DFT results

CrB-type nickel monoboride was studied in DFT-r2SCAN, where its electronic density of states near the Fermi level (within about 0.2 eV) equals 0.269 states/eV per atom, its mean magnitude of the group velocity on the Fermi surface equals 4.826 10⁵ m/s, its direction-averaged Drude plasma frequency equals 5.095 eV and its direction-averaged ρλ equals 10.81 10⁻¹⁶ Ω m².